DFT results

crystal, space group, functional, remark, result
Ni3Ir3Ga2, Pmmm, DFT (r2SCAN), "metallic, and in good metals electrons carry most of the heat", bulk/shear modulus ratio 3.16; longitudinal wave velocity 4.85 km s⁻¹; S-wave velocity V_S 2.29 km s⁻¹; Debye-averaged speed of sound 2.58 km s⁻¹; Debye temp. 328 K; glass limit of κ_lat 0.96 W/(m·K)
CaMn4Ge6, I-42m, DFT (r2SCAN), -, (ρλ)_max (worst transport axis) 69.0 ×10⁻¹⁶ Ω m²
NaBa4CuO4(CO3)2, I-42m, DFT (r2SCAN), -, static dielectric constant 12.5
CdZnHg2STe3, Amm2, DFT (r2SCAN), -, mean atomic volume 31.1 A^3/atom